Simulation summary

When CrI2 (P21) is calculated with PET-OMat-S+D3(BJ) (machine-learned potential), the cell volume V (6 atoms) is 190.9 Å³. We ran r2SCAN+rVV10 on VAs (I41md) and found that its cell volume V (8 atoms) is 119.0 Å³. We ran HSE on orthorhombic Ge1 Ir1 Pt2 (#69) and found that its cell volume V (Z = 8) is 472.1 Å³. When Cs2AuCl (Cmcm) is calculated with r²SCAN, the cell volume V (16 atoms) is 674.2 Å³ and the volume per atom is 42.14 Å³. We ran GGA-PBE on vacancy-ordered double perovskite Rb2HfCl6 (Fm-3m) and found that its cell volume V (Z = 4) is 1129 Å³. When monoclinic Ag2 Cd1 S2 Se2 Sn1 (#5) is calculated with AM05, the cell volume V is 411.2 Å³ and the number of formula units Z is 2. We ran EAM (force field) on rhombohedral Pd3 Pt5 (#166) and found that its cell volume V (hexagonal axes) is 355.4 Å³ and its number of atoms in the cell is 24. When tetragonal C1 Cr2 Ge2 Ho1 (#123) is calculated with r²SCAN, the cell volume V is 87.60 Å³ and the number of atoms in the cell is 6. We ran BEEF-vdW on rhombohedral BN (remark: doubtful: it relaxed to a cell whose proportions differ from the given one's by over 8%) and found that its cell volume V (hexagonal axes) is 59.29 Å³ and its number of atoms in the cell is 6. We ran GGA-PBE on monoclinic C2 Ge2 Si3 Sn1 (#8) and found that its cell volume V is 270.2 Å³, its number of atoms in the cell is 16 and its volume per atom is 16.89 Å³. We ran GGA-PBEsol on rhombohedral Al3 Eu2 Ga1 (#166) and found that its cell volume V (hexagonal axes) is 371.1 Å³ and its number of formula units Z is 3. We ran SevenNet-0 (machine-learned potential) on hexagonal Ag3 La1 Zn2 (#191) and found that its cell volume V (6 atoms) is 122.8 Å³. When UTi2O6 (C2/m) is calculated with MACE-MPA-0 (machine-learned potential), the cell volume V is 229.6 Å³ and the number of atoms in the cell is 18. We ran r²SCAN on MnIrGa (P63/mmc) and found that its cell volume V is 86.34 Å³ and its number of atoms in the cell is 6. When tetragonal Ba1 Se4 Tl1 U1 (#107) is calculated with r2SCAN+rVV10, the cell volume V is 471.9 Å³ and the number of atoms in the cell is 14. We ran SevenNet-l3i5 (machine-learned potential) on rhombohedral Ga1 In1 N2 (#166) and found that its cell volume V (hexagonal axes) is 137.1 Å³, its number of formula units Z is 3 and its volume per atom is 11.43 Å³.